We ran r²SCAN on Hf5NiSn3 [P63/mcm] and found that its bulk modulus B is 126 GPa. When IrPdO4 [Cmmm] is calculated with SevenNet-0 (machine-learned potential), the bulk modulus B is 205 GPa. When MgB2 [Cmmm] is calculated with r²SCAN, the bulk modulus B is 139 GPa. As measured, MgB2 (P6/mmm) has a bulk modulus of 151 GPa. When Y5Sc4 [I4/mmm] is calculated with r²SCAN, the bulk modulus B is 43 GPa.